r²SCAN+U run on BaFe(AsO4)2 in C2/m finished: E_hull = 65 meV/atom, density = 4.60 g/cm³
r²SCAN+rVV10 run on InGa3Sb4 in Pmn21 finished: formation enthalpy = -0.19 eV/atom
r²SCAN run on Ba₂Cu₂Sn in C2/c, #15 finished: cell volume per atom = 27.9 Å³/atom
HSE06 run on In substituting for Si at the MoSi₂(001)/Si(110) interface, 1.59×10¹⁴/cm² (remark: an idealized interface; the same calculation in r2SCAN failed its lab check) finished: change in n-type Schottky barrier height (doped − undoped) = 0.04 eV
r²SCAN run on CaO₆PtTe in P312, #149, calculated at 300 K finished: median mean free path of heat-carrying phonons = 47 nm, median group velocity vg of the heat carriers = 2.8 km s⁻¹, median τ of heat-carrying phonons = 16 ps
r²SCAN run on Fe₂Rh₉Zn in P4/mmm, #123 finished: bare plasma frequency ωpl = 4.28 eV, rms electron group velocity at EF = 3.30 ×10⁵ m/s, ρλ = 9.95 ×10⁻¹⁶ Ω m², ωp,min = 3.60 eV, max. plasma freq. = 4.58 eV, figure of merit ρλ along the optimal transport axis = 8.82 ×10⁻¹⁶ Ω m²
r²SCAN run on S₆Sc₅ in C2/m, #12 finished: phonon contribution to the resistivity at room temperature along the best-conducting axis = 23.32 micro-ohm cm
r²SCAN run on Hf₃O₈Sn in P1, #1, spin-restricted finished: density = 9.29 g/cm³, crystal binding energy relative to isolated atoms = 7.04 eV/atom
r²SCAN+rVV10 run on Na₂Ni₂NpTe₄ in C2/m, #12 finished: Ni local moment = -0.85 μ_B, Np local moment = 3.57 μ_B
r²SCAN with HSE06 band edges run on geikielite (magnesium titanate) in R3̄, #148 (remark: only lower bounds) finished: p-type limit of EF − EV = 2.11 eV, n-type doping limit below the CBM = 0.26 eV
r²SCAN run on BaCeSn2S6 in Pmc21 finished: Ba-5d N(EF) per eV per Ba atom = 0.005, Ce-5d N(EF) per eV per Ce atom = 0.021, Ce-4f N(EF) per eV per Ce atom = 1.05, Sn-5s N(EF) per eV per Sn atom = 0.023, Sn-5p N(EF) per eV per Sn atom = 0.004, S-3p N(EF) per eV per S atom = 0.015
r²SCAN+rVV10 run on Br₃IRb₂ in P4₂/nmc, #137 finished: calculated band gap Eg = 1.66 eV